1. monoclinic Cu2 Hg1 S3 Se1 Si1 (110) (space group Cm), terminated by a half layer of Hg, with Se beneath, from the bulk band edges: DFT-HSE06 surface ionisation energy 5.48 eV
2. orthorhombic Pt1 Ru1 Ti1 (space group Amm2): DFT-r2SCAN total DOS at the Fermi energy calculated with SOC 0.72 per eV per atom, cohesive energy E_c including the spin-orbit interaction 6.02 eV/atom
3. hexagonal perovskite Ba5Nb4O15: the RPA on formation and cohesion (on r²SCAN's orbitals) RPA atomization energy per atom 6.23 eV/atom, random-phase-approximation (RPA) formation energy -3.16 eV/atom
4. CsYAuTe3 (space group Cmcm): r²SCAN+rVV10 unscreened Drude plasma energy 2.02 eV, smallest eigenvalue of the unscreened plasma frequency tensor 0.29 eV, lowest-energy plasmon 1.50 eV, photon-energy span of the clear window above the plasmon 0.00 eV, solar absorptance of an opaque sample 71 %, luminous transmittance T_lum for a 10 nm thin film 80 %
5. hexagonal N22 Nb3 Si8 Ti2 W5 (space group P-6m2): DFT-r2SCAN variation of reflectance R with polarisation at 555 nm 1 points
6. NiGe (space group P4/nmm), on the lattice of NiSi: DFT-PBEsol (remark: without LO-TO splitting) maximum zone-center phonon frequency (no LO-TO splitting) 335 cm^-1
7. ScAlCr2O6 (space group R3): DFT-HSE06 largest magnitude of the magnetisation integrated over one Cr-centred atomic sphere 2.48 μB
8. monoclinic Cu2 In2 Mn1 O6 Zn1 (space group Pm): r²SCAN+U largest atom-resolved magnetic moment 4.08 μB, magnetization 0.00 T, absolute DOS spin polarization at E_F 0.00 %, energy by which FM order is favored over the best competing order -5 meV per magnetic atom
9. Al2Si2O7 (space group C2/c), at 300 K: DFT-r2SCAN κ_L,a 21 W/mK, κ_L along b 20 W/mK, c-axis lattice thermal conductivity 23 W/mK
10. PbSnMgTe3 (space group C2): DFT-HSE06 mean atomic volume 31.1 A^3/atom
11. rhombohedral Co1 Ga4 Ir2 La1 (space group R-3m): DFT-r2SCAN mean atomic volume 17.0 A^3/atom
12. PuO2Cl2 (space group Pnma): DFT-r2SCAN effective electron mass in the b direction 13 mₑ
13. trigonal B12 H12 Sr1 (space group P31c), CB electrons: r²SCAN+SOC 300 K Seebeck coefficient when doped to 1e+18 carriers per cubic centimeter -537 μV/K, 300 K Seebeck coefficient when doped to 1e+19 carriers per cubic centimeter -346 μV/K, 300 K Seebeck coefficient when doped to 1e+20 carriers per cubic centimeter -199 μV/K, 300 K Seebeck coefficient when doped to 1e+21 carriers per cubic centimeter -118 μV/K
14. orthorhombic Cr1 Ir1 Mo1 Rh1 (space group Pmmm): DFT-r2SCAN shear modulus μ 141 GPa, Young's modulus of elasticity 356 GPa, Poisson ratio 0.26, density ρ 13.1 g/cm3, K 247 GPa, universal anisotropy 0.54
15. orthorhombic O1 Rh1 Zr3 (space group Cmcm): DFT-r2SCAN R at λ = 450 nm 49 %, R at λ = 550 nm 53 %, R at λ = 633 nm 55 %, R at λ = 650 nm 55 %
16. triclinic C4H12Cu3Mo2N2O10 (space group P-1): r²SCAN+U+rVV10 number of 2p electrons per nitrogen atom in filled states 3.8, occupied N 2p band centre relative to the VBM -5.88 eV, number of 1s electrons per hydrogen atom in filled states 0.6, occupied H 1s band centre relative to the VBM -5.96 eV, number of 3d electrons per copper atom in filled states 9.2, occupied Cu 3d band centre relative to the VBM -2.26 eV
17. tetragonal Au1 Ga5 La1 (space group P4/mmm): DFT-r2SCAN plasma energy ħω_p 5.33 eV, rms electron group velocity at E_F 7.84 ×10⁵ m/s, figure of merit ρ_0λ 14.5 ×10⁻¹⁶ Ω m², ω_p,min 4.10 eV, maximum Drude plasma frequency 5.85 eV, product of resistivity and electron mean free path along the most favourable axis 12.3 ×10⁻¹⁶ Ω m²
18. monoclinic ordered Ca3Sb1.5As0.5 (space group P21/c): r²SCAN+rVV10 shear modulus μ 14.6 GPa, Young's modulus of elasticity 38.4 GPa, Poisson ratio 0.32, density ρ 3.39 g/cm3, K 34.2 GPa, universal anisotropy 0.72
19. rock-salt MgO, Al(Mg)–Al(Mg) complex: DFT-HSE06 E_bind for (Al(Mg)–Al(Mg))•• from Al(Mg)• + Al(Mg)• (energy cost of separating the pair) -0.38 eV
20. orthorhombic Br3 Li1 Sn1 (space group Cmc21): r²SCAN+rVV10 directionally averaged hole effective mass (harmonic mean) 2.137 mₑ
21. orthorhombic Cl1 N3 (space group Cmc21): r²SCAN+D3(BJ) heat of formation 0.71 eV/atom
22. triclinic In2 O11 Si3 Sn1 (space group P1): TASK calculated VBM–CBM gap 3.91 eV
23. Ca2CrTaO6 (space group P21/c), at 300 K: r²SCAN+U cutoff frequency for 50% of the phonon heat transport in 100 nm grains 88 cm^-1, cutoff frequency for 90% of the phonon heat transport in 100 nm grains 281 cm^-1
24. double perovskite Ba2FeWO6 (space group Fm-3m), point defect Ga(Fe), 1 of 4 replaced: DFT-r2SCAN cell parameter a 8.097 Å, mean dopant–neighbour distance over the 6 closest atoms 2.041 Å, ΔV_atom/V_atom -0.142 %
25. trigonal Cl6 Hg1 Na1 Np1 (space group P312): r²SCAN+rVV10 shortest Np–Cl distance 2.64 Å, shortest Na–Cl distance 2.76 Å, shortest Hg–Cl distance 2.87 Å
26. orthorhombic Ge1 N1 V3 (space group Cmcm): PBEsol+DMFT at 600 K with a fixed double counting smaller of the magnetic-ion shares of the valence and conduction band edge states in DMFT, taken as 0 when no gap exists or a wide band sets it 0.00 %
27. monoclinic Gd5 Ir2 (space group C2/c): DFT-r2SCAN stiffness coefficient c46 0.5 GPa
28. rhombohedral Fe1 Mg2 O6 Pt1 (space group R3): r²SCAN+U calculated band gap in the presence of spin-orbit coupling 0.00 eV
29. tetragonal Ag1 Co2 Sc3 (space group P4/mmm): DFT-r2SCAN logarithmic volume derivative of the magnetic moment 1.43, K 93.5 GPa
30. monoclinic Hg1 Ir2 O6 (space group C2/m): DFT-r2SCAN electron effective mass along the a axis 0.80 mₑ, effective electron mass in the b direction 4.1 mₑ, electron effective mass perpendicular to the ab plane 5.0 mₑ
31. SrAc2H4S2 (space group I4/mmm): DFT-r2SCAN heat of formation -1.42 eV/atom
32. BaInTaO5 (space group C2/c), electrons: r²SCAN+SOC 900 K Seebeck coefficient when doped to 1e+18 carriers per cubic centimeter -549 μV/K, 900 K Seebeck coefficient when doped to 1e+19 carriers per cubic centimeter -352 μV/K, 900 K Seebeck coefficient when doped to 1e+20 carriers per cubic centimeter -169 μV/K